DFT results

Crystal	Space group	System	Theory	Remark	Result	experiment
Rh1 Sn4 Sr1	Cmcm	-	r2SCAN	-	Rh 4d electron count per atom (filled states) 8.5; occupied Rh 4d band center relative to the Fermi level -2.76 eV; Sn 5s electron count per atom (filled states) 1.6; occupied Sn 5s band center relative to the Fermi level -7.31 eV; Sn 5p electron count per atom (filled states) 2.7; occupied Sn 5p band center relative to the Fermi level -3.17 eV	-
K1 Pa3 S8 Tl2	R3m	-	r2SCAN+rVV10	-	spontaneous magnetization 0.053 T; Fermi-level spin polarization 100 %	-
ordered Hf$_{0.5}$Zr$_{0.5}$O$_2$	Pc	W–Y complex (W$_\text{Hf}$–Y$_\text{Hf}$), ordered alloy structure	r2SCAN	some electrons of W_Hf–Y_Hf(-4) may be the host's own	metastable (-4/-3) CTL above the VBM 4.13 eV	-
O2 S1 Se1 Sr2 Zn2	P3m1	conduction-band electrons	HSE06 with spin–orbit coupling	-	maximum power factor divided by relaxation time at 300 K 2.3 ×10¹⁰ W/(m K² s); maximum power factor divided by relaxation time at 600 K 6.5 ×10¹⁰ W/(m K² s); maximum power factor divided by relaxation time at 900 K 11 ×10¹⁰ W/(m K² s)	-
Ca3Au2Si3	Cmcm	-	r2SCAN	-	resistivity–mean free path product along the worst axis 96.3 ×10⁻¹⁶ Ω m²	-
Na2Co2MnO6	C2/m	-	r2SCAN+U	-	formation enthalpy -1.68 eV atom⁻¹	-
Fm-3m Rb2O(110) on Pm-3m BaSnO3(110), fit 3	-	-	r2SCAN+rVV10 with HSE06 band edges	-	barrier height for holes going from Rb$_2$O to BaSnO$_3$ 2.21 eV; barrier height for electrons going from BaSnO$_3$ to Rb$_2$O 2.38 eV	-
Ga1 Ir1 Rh1 Zn1	F$\bar{4}$3m	-	LDA	-	lowest Γ-point phonon frequency excluding acoustic modes (imaginary reported as negative) 168.7 cm-1	-
As2 Ga2 In1 P1	Cm	neutral Ga-site vacancy (next to 2 As and 2 P), 36-site supercell, all Δμ = 0 relative to the elemental phases	vdW-DF2	doubtful: it includes the strain energy of another functional's geometry	E$_{form}$ 2.34 eV	-
Ge1 Se1 Y2	R$\bar{3}$m	-	r2SCAN+rVV10	-	elastic shear modulus 47.8 GPa; Young's modulus 118 GPa; Poisson's ratio 0.23; mass per unit volume 5.51 g cm⁻³; bulk modulus 72.5 GPa; universal anisotropy 0.59	-
Au1 Ge2 Pd7	I4/mmm	-	r2SCAN	-	volume per atom 16.0 Å³/atom	-
BaSi2B2O8	Pnma	-	r2SCAN	-	elastic stiffness C44 71.4 GPa; elastic stiffness C55 55.9 GPa; elastic stiffness C66 63.1 GPa	-
N8 Ti3 Y5	R$\bar{3}$m	uniaxial strain ∥ [1$\bar{1}$00]: +1.6%	PBEsol	-	volume per atom 12.3 Å³/atom	-
Ba2 N2 Zn1	I4/mmm	hole carriers	HSE06 with spin–orbit coupling	-	thermopower at 300 K for a doping level of 1e+18 cm⁻³ 497 uV/K; thermopower at 300 K for a doping level of 1e+19 cm⁻³ 306 uV/K; thermopower at 300 K for a doping level of 1e+20 cm⁻³ 167 uV/K; thermopower at 300 K for a doping level of 1e+21 cm⁻³ 94 uV/K	-
SrSn3Sb4	Pnma	-	r2SCAN+rVV10	-	bulk modulus B$_0$ 35 GPa	-
potassium triniobate (KNb$_3$O$_8$)	Cmcm	-	LDA	-	calculated E$_g$ 2.67 eV	optical gap = 3.06 eV (solid-state synthesis, photocatalyst powder)